Calculated properties

With r2SCAN meta-GGA, we obtain for ZnGa3Al4 (space group Imm2, #44) a ratio of absorption cross-section to particle volume for a small sphere suspended in water at wavelengths of 400 to 700 nm of 3.4 μm²/μm³ and a ratio of absorption cross-section to particle volume for a small sphere suspended in water at wavelengths of 700 to 1350 nm of 0.99 μm²/μm³. With r2SCAN meta-GGA, we obtain for Sc3WRu4 (space group R-3m, #166) a ratio of absorption cross-section to particle volume for a small sphere suspended in water at wavelengths of 400 to 700 nm of 9.3 μm²/μm³ and a ratio of absorption cross-section to particle volume for a small sphere suspended in water at wavelengths of 700 to 1350 nm of 3.3 μm²/μm³. With r2SCAN meta-GGA, we obtain for HfZr6Zn2 (space group P-1, #2) a ratio of absorption cross-section to particle volume for a small sphere suspended in water at wavelengths of 400 to 700 nm of 14 μm²/μm³ and a ratio of absorption cross-section to particle volume for a small sphere suspended in water at wavelengths of 700 to 1350 nm of 4.1 μm²/μm³. Calculations on MnNi2 (space group Cmcm, #63) with r2SCAN meta-GGA yield a ratio of absorption cross-section to particle volume for a small sphere suspended in water at wavelengths of 400 to 700 nm of 14 μm²/μm³ and a ratio of absorption cross-section to particle volume for a small sphere suspended in water at wavelengths of 700 to 1350 nm of 5.4 μm²/μm³. With r2SCAN meta-GGA, we obtain for Ru2Rh (space group Cmcm, #63) a ratio of absorption cross-section to particle volume for a small sphere suspended in water at wavelengths of 400 to 700 nm of 5.6 μm²/μm³ and a ratio of absorption cross-section to particle volume for a small sphere suspended in water at wavelengths of 700 to 1350 nm of 2.2 μm²/μm³. Calculations on MgPd4Pt4 (space group I4/mmm, #139) with r2SCAN meta-GGA yield a ratio of absorption cross-section to particle volume for a small sphere suspended in water at wavelengths of 400 to 700 nm of 15 μm²/μm³ and a ratio of absorption cross-section to particle volume for a small sphere suspended in water at wavelengths of 700 to 1350 nm of 2.4 μm²/μm³. Calculations on Y2Rh2Cu15 (space group R-3m, #166) with r2SCAN meta-GGA yield a ratio of absorption cross-section to particle volume for a small sphere suspended in water at wavelengths of 400 to 700 nm of 16 μm²/μm³ and a ratio of absorption cross-section to particle volume for a small sphere suspended in water at wavelengths of 700 to 1350 nm of 3.8 μm²/μm³. Calculations on Zr12Zn3Al (space group P4/mmm, #123) with r2SCAN meta-GGA yield a ratio of absorption cross-section to particle volume for a small sphere suspended in water at wavelengths of 400 to 700 nm of 15 μm²/μm³ and a ratio of absorption cross-section to particle volume for a small sphere suspended in water at wavelengths of 700 to 1350 nm of 3.8 μm²/μm³. With r2SCAN meta-GGA, we obtain for Ni3Sn-type LaAl3 (space group P63/mmc) a ratio of absorption cross-section to particle volume for a small sphere suspended in water at wavelengths of 400 to 700 nm of 13 μm²/μm³ and a ratio of absorption cross-section to particle volume for a small sphere suspended in water at wavelengths of 700 to 1350 nm of 3.7 μm²/μm³. With r2SCAN meta-GGA, we obtain for ScTa2Ru2 (space group Cmcm, #63) a ratio of absorption cross-section to particle volume for a small sphere suspended in water at wavelengths of 400 to 700 nm of 8.4 μm²/μm³ and a ratio of absorption cross-section to particle volume for a small sphere suspended in water at wavelengths of 700 to 1350 nm of 3.7 μm²/μm³. With r2SCAN meta-GGA, we obtain for V6CoSi (space group Pm-3) a ratio of absorption cross-section to particle volume for a small sphere suspended in water at wavelengths of 400 to 700 nm of 11 μm²/μm³ and a ratio of absorption cross-section to particle volume for a small sphere suspended in water at wavelengths of 700 to 1350 nm of 2.5 μm²/μm³. Calculations on SmIr2B2 (space group Fddd, #70) with r2SCAN meta-GGA yield a ratio of absorption cross-section to particle volume for a small sphere suspended in water at wavelengths of 400 to 700 nm of 11 μm²/μm³ and a ratio of absorption cross-section to particle volume for a small sphere suspended in water at wavelengths of 700 to 1350 nm of 10 μm²/μm³. Calculations on Ba2PdCuBi2 (space group P-6m2, #187) with r2SCAN+rVV10 yield a ratio of absorption cross-section to particle volume for a small sphere suspended in water at wavelengths of 400 to 700 nm of 19 μm²/μm³ and a ratio of absorption cross-section to particle volume for a small sphere suspended in water at wavelengths of 700 to 1350 nm of 7.3 μm²/μm³. With r2SCAN meta-GGA, we obtain for ScMgNiRh (space group P4mm) a ratio of absorption cross-section to particle volume for a small sphere suspended in water at wavelengths of 400 to 700 nm of 23 μm²/μm³ and a ratio of absorption cross-section to particle volume for a small sphere suspended in water at wavelengths of 700 to 1350 nm of 4.7 μm²/μm³. With r2SCAN meta-GGA, we obtain for YNi3AlB (space group P6/mmm) a ratio of absorption cross-section to particle volume for a small sphere suspended in water at wavelengths of 400 to 700 nm of 19 μm²/μm³ and a ratio of absorption cross-section to particle volume for a small sphere suspended in water at wavelengths of 700 to 1350 nm of 7.6 μm²/μm³. Calculations on Zr2PdH2 (space group I4/mmm, #139) with r2SCAN meta-GGA yield a ratio of absorption cross-section to particle volume for a small sphere suspended in water at wavelengths of 400 to 700 nm of 23 μm²/μm³ and a ratio of absorption cross-section to particle volume for a small sphere suspended in water at wavelengths of 700 to 1350 nm of 7.3 μm²/μm³. With r2SCAN meta-GGA, we obtain for MgNi2RhN (space group P4/mmm) a ratio of absorption cross-section to particle volume for a small sphere suspended in water at wavelengths of 400 to 700 nm of 21 μm²/μm³ and a ratio of absorption cross-section to particle volume for a small sphere suspended in water at wavelengths of 700 to 1350 nm of 8.1 μm²/μm³. Calculations on Ca2Ni3IrGa4 (space group P-4m2) with r2SCAN meta-GGA yield a ratio of absorption cross-section to particle volume for a small sphere suspended in water at wavelengths of 400 to 700 nm of 23 μm²/μm³ and a ratio of absorption cross-section to particle volume for a small sphere suspended in water at wavelengths of 700 to 1350 nm of 4.4 μm²/μm³. With r2SCAN meta-GGA, we obtain for ordered Ba0.5Sr0.5Mg3 (space group Amm2, #38) a ratio of absorption cross-section to particle volume for a small sphere suspended in water at wavelengths of 400 to 700 nm of 31 μm²/μm³ and a ratio of absorption cross-section to particle volume for a small sphere suspended in water at wavelengths of 700 to 1350 nm of 3.6 μm²/μm³. Calculations on ZnIn5Ga (space group C2/c, #15) with r2SCAN meta-GGA yield a ratio of absorption cross-section to particle volume for a small sphere suspended in water at wavelengths of 400 to 700 nm of 3.8 μm²/μm³ and a ratio of absorption cross-section to particle volume for a small sphere suspended in water at wavelengths of 700 to 1350 nm of 0.93 μm²/μm³. With r2SCAN meta-GGA, we obtain for Na6Au2Ga (space group R-3m, #166) a ratio of absorption cross-section to particle volume for a small sphere suspended in water at wavelengths of 400 to 700 nm of 30 μm²/μm³ and a ratio of absorption cross-section to particle volume for a small sphere suspended in water at wavelengths of 700 to 1350 nm of 9.9 μm²/μm³. Calculations on Pt6Ga8Ge (space group R-3, #148) with r2SCAN meta-GGA yield a ratio of absorption cross-section to particle volume for a small sphere suspended in water at wavelengths of 400 to 700 nm of 13 μm²/μm³ and a ratio of absorption cross-section to particle volume for a small sphere suspended in water at wavelengths of 700 to 1350 nm of 4.7 μm²/μm³. Calculations on Ba2Pd6GeSb (space group C2/m, #12) with r2SCAN meta-GGA yield a ratio of absorption cross-section to particle volume for a small sphere suspended in water at wavelengths of 400 to 700 nm of 19 μm²/μm³ and a ratio of absorption cross-section to particle volume for a small sphere suspended in water at wavelengths of 700 to 1350 nm of 7.2 μm²/μm³. Calculations on Ag2Ga6Al (space group R3) with r2SCAN meta-GGA yield a ratio of absorption cross-section to particle volume for a small sphere suspended in water at wavelengths of 400 to 700 nm of 5.2 μm²/μm³ and a ratio of absorption cross-section to particle volume for a small sphere suspended in water at wavelengths of 700 to 1350 nm of 1.5 μm²/μm³. Calculations on ScTiCo2 (space group P4/mmm, #123) with r2SCAN meta-GGA yield a ratio of absorption cross-section to particle volume for a small sphere suspended in water at wavelengths of 400 to 700 nm of 9.8 μm²/μm³ and a ratio of absorption cross-section to particle volume for a small sphere suspended in water at wavelengths of 700 to 1350 nm of 5.7 μm²/μm³. Calculations on TaPd5Pt2 (space group Pbam, #55) with r2SCAN meta-GGA yield a ratio of absorption cross-section to particle volume for a small sphere suspended in water at wavelengths of 400 to 700 nm of 11 μm²/μm³ and a ratio of absorption cross-section to particle volume for a small sphere suspended in water at wavelengths of 700 to 1350 nm of 2.9 μm²/μm³. With r2SCAN meta-GGA, we obtain for LaPd2ZnAl (space group I-4m2, #119) a ratio of absorption cross-section to particle volume for a small sphere suspended in water at wavelengths of 400 to 700 nm of 26 μm²/μm³ and a ratio of absorption cross-section to particle volume for a small sphere suspended in water at wavelengths of 700 to 1350 nm of 3.8 μm²/μm³. Calculations on Sr2Zn2Si3 (space group Cmcm, #63) with r2SCAN meta-GGA yield a ratio of absorption cross-section to particle volume for a small sphere suspended in water at wavelengths of 400 to 700 nm of 11 μm²/μm³ and a ratio of absorption cross-section to particle volume for a small sphere suspended in water at wavelengths of 700 to 1350 nm of 5.6 μm²/μm³. With r2SCAN meta-GGA, we obtain for MoCr (space group Imma, #74) a ratio of absorption cross-section to particle volume for a small sphere suspended in water at wavelengths of 400 to 700 nm of 7.6 μm²/μm³ and a ratio of absorption cross-section to particle volume for a small sphere suspended in water at wavelengths of 700 to 1350 nm of 2.3 μm²/μm³. With r2SCAN meta-GGA, we obtain for LaY2MgCo (space group P4/mmm, #123) a ratio of absorption cross-section to particle volume for a small sphere suspended in water at wavelengths of 400 to 700 nm of 23 μm²/μm³ and a ratio of absorption cross-section to particle volume for a small sphere suspended in water at wavelengths of 700 to 1350 nm of 5.9 μm²/μm³. With r2SCAN meta-GGA, we obtain for CeNiAl (space group P-62m, #189) a ratio of absorption cross-section to particle volume for a small sphere suspended in water at wavelengths of 400 to 700 nm of 12 μm²/μm³ and a ratio of absorption cross-section to particle volume for a small sphere suspended in water at wavelengths of 700 to 1350 nm of 4.2 μm²/μm³. Calculations on FeNi2Rh (space group I-4m2) with r2SCAN meta-GGA yield a ratio of absorption cross-section to particle volume for a small sphere suspended in water at wavelengths of 400 to 700 nm of 10 μm²/μm³ and a ratio of absorption cross-section to particle volume for a small sphere suspended in water at wavelengths of 700 to 1350 nm of 4.0 μm²/μm³.